First-principles data

NbAg in P4/mmm by GGA-PBEsol => unit cell volume (Z = 1) 33.54 Å³
La3AlO in Pm-3m by HISS => unit cell volume (5 atoms) 127.9 Å³
Mo3TaSe8 in P-3m1 by rev-vdW-DF2 => unit cell volume (12 atoms) 248.2 Å³
KLaAl8 in C2/m by GGA-PBE => unit cell volume (20 atoms) 443.8 Å³, volume per atom 22.19 Å³
WRuAl2 in Amm2 by rev-vdW-DF2 => unit cell volume 233.1 Å³, number of formula units Z 4, volume per atom 14.57 Å³
V2SiN2S2 in P-6m2 by GGA-PBEsol => unit cell volume 79.44 Å³, number of atoms in the cell 7
C4H12Cl4FeN in Pma2 by r²SCAN+rVV10 => unit cell volume (Z = 2) 546.0 Å³
MoPd6Ag in P4/mmm by r²SCAN => unit cell volume (8 atoms) 121.1 Å³